r2SCAN+rVV10 with HSE06 band edges predicts that Ba replacing In in InAs (remark: further charges may be stable) has an unpaired electron count at charge +1 of 0.00 and an unpaired electron count at charge 0 of 1. r2SCAN+rVV10 predicts that InSn2Se4 in I-42d, #122 has an In 5s contribution to N(E_F) in states per eV per In atom of 0.016, an In 5p contribution to N(E_F) in states per eV per In atom of 0.023, a Sn 5s contribution to N(E_F) in states per eV per Sn atom of 0.24, a Sn 5p contribution to N(E_F) in states per eV per Sn atom of 0.080 and a Se 4p contribution to N(E_F) in states per eV per Se atom of 0.25. r²SCAN gives o-ZrRuP a K_0 of 221 GPa. r²SCAN gives LaNi5Ga2 in Immm, #71 an imaginary dielectric function ε_2 (interband only) at 0.5 eV of 57, an imaginary dielectric function ε_2 (interband only) at 0.75 eV of 46, an imaginary dielectric function ε_2 (interband only) at 1 eV of 43, an imaginary dielectric function ε_2 (interband only) at 1.25 eV of 41, an imaginary dielectric function ε_2 (interband only) at 1.5 eV of 35 and an imaginary dielectric function ε_2 (interband only) at 2 eV of 19.